AgCu2F6 (space group C2/m); DFT-r2SCAN; compression modulus: 69 GPa
BaB2O4(11-20)/SrCl2(111) heterointerface; r2SCAN+rVV10 with HSE06 band edges; valence band step from SrCl2 to BaB2O4: -0.401 eV; conduction band step from SrCl2 to BaB2O4: -0.324 eV
KSnH (space group #11); vdW-DF-C09; compression modulus: 18 GPa
MgZn5SSe5 (space group #6), neutral V_Se center (site 3 of 5), 24-atom cell, from the pure elements; DFT-PBEsol; formation energy: 3.68 eV
monoclinic Nb6C5; r2SCAN with the coupling to phonons; γ (r2SCAN): 14.60 mJ/(mol K²)
ZrO2 (space group P42/nmc), La on Zr's site, in the growth that favours it most; r2SCAN with HSE06 band edges; ΔEf(q = 0) with the Fermi energy at the VBM: 2.74 eV; ΔEf(q = -1) with the Fermi energy at the VBM: 3.67 eV
CsCu3S2 (space group #164), at 300 K; r2SCAN+rVV10; a-axis lattice thermal conductivity: 2.1 W m-1 K-1; b-axis lattice thermal conductivity: 2.1 W m-1 K-1; lattice thermal conductivity κl in the c direction: 1.5 W m-1 K-1
KCaPmBr6 (space group #163); r2SCAN+rVV10 (remark: 4f levels left out); convex hull distance ΔE_hull: 36 meV/atom; crystallographic density Dx: 3.59 g/cm³